* rhombohedral Li8Zn2Ge3 (space group R-3c, #167): r²SCAN distance to the convex hull 0.0 meV atom⁻¹, cohesive energy per atom 2.48 eV/atom, Fermi-level density of states 0.10 per eV per atom, Sommerfeld parameter γ from the bare DOS at EF 3.0 mJ/(mol K²), density ρ 3.42 g/cm³